Computed values

r²SCAN+rVV10 predicts that Cu3Ga3Te4Se2 (C2) has a shear elastic modulus of 29 GPa and an elastic modulus (E) of 75 GPa.